Computed values

Crystal & Symmetry & System & Functional & Result \\
\hline
SrPd3Ga5 & Cmcm & - & r2SCAN & reflectance (450 nm) 49 %; reflectance (550 nm) 58 %; reflectance (633 nm) 65 %; reflectance (650 nm) 66 % \\
ScCoNiP$_2$ & I$\bar{4}$m2 & - & HSE06 & calculated band gap 0.0 eV \\
Y$_4$RhGa & C2/c & - & r2SCAN & shear modulus 21.5 GPa; Young's modulus 56.8 GPa; Poisson ratio 0.32; density 5.54 g/cm³; hydrostatic bulk modulus 52.4 GPa; universal anisotropy index 2.4 \\
BaLa$_2$(Te$_3$O$_8$)(TeO$_3$)$_2$ & C2/c & - & r2SCAN & elastic constant (C44) 36.9 GPa; elastic constant (C55) 26.2 GPa; elastic constant (C66) 26.1 GPa; elastic constant (C15) -12.5 GPa; elastic constant (C25) 4.5 GPa; elastic constant (C35) -5.8 GPa \\
Sc2Se3 & Fddd & Mg on Sc's site, site 16g at 0.12 0.12 0.38 & r2SCAN with HSE06 band edges & transition level above valence band (0/-1) 0.01 eV; transition level below conduction band (0/-1) 1.44 eV \\
CuPuBr$_6$ & C2/m & - & r2SCAN+rVV10 & site moments (Cu) -0.50 μB; site moments (Pu) 4.08 μB \\
Sn$_4$SbSe$_3$ & I4/mmm & - & r2SCAN+rVV10 & plasma frequency 3.43 eV; rms Fermi velocity 5.94 ×10⁵ m/s; resistivity times mean free path 27.7 ×10⁻¹⁶ Ω m²; lowest plasma frequency 2.54 eV; highest plasma frequency 3.81 eV; resistivity times mean free path along best axis 23.2 ×10⁻¹⁶ Ω m² \\
C$_{14}$H$_{28}$N$_2$O$_4$ & P$\bar{1}$ & - & r2SCAN+SOC & valence spin splitting 0.00 meV; valence spin splitting coefficient α 0.00 eV Å; conduction spin splitting 0.00 meV; conduction spin splitting coefficient α 0.00 eV Å \\
C$_6$H$_8$K$_2$O$_8$ & P2$_1$/c & - & r2SCAN+rVV10 & elastic constant (C44) 23.9 GPa; elastic constant (C55) 20.4 GPa; elastic constant (C66) 14.0 GPa; elastic constant (C15) -4.5 GPa; elastic constant (C25) -1.0 GPa; elastic constant (C35) -11.8 GPa \\
Cr$_6$AlSn & R$\bar{3}$ & - & r2SCAN & net moment 0.0 μB/atom \\
Ba$_2$ZnSi$_3$ & Fmmm & - & r2SCAN & bulk modulus 57 GPa \\
InGa$_4$N$_2$As$_3$ & R3m & - & PBEsol & lowest optical phonon at the zone centre (negative if imaginary) 39.93 cm⁻¹ \\
(010)-oriented Cu$_2$HfS$_3$ surface & P2$_1$/m & 9.1 Å thin film & PBEsol & calculated band gap 0.3 eV \\
YCu$_2$As$_2$ & P$\bar{3}$m1 & - & r2SCAN & lattice constant a 4.053 Å; lattice constant c 6.532 Å; density 6.538 g/cm³; mean distance to the nearest neighbour 2.518 Å \\
Sc$_4$SiO$_8$ & C2/m & - & PBEsol & transverse speed of sound in a polycrystal 4.089 km/s; elastic Debye temperature 609.5 K \\
CaY$_4$Si$_3$O$_{13}$ & P6$_3$ & - & r2SCAN & energy above hull 0.0 meV/atom; cohesive energy 6.89 eV/atom; density 4.45 g/cm³ \\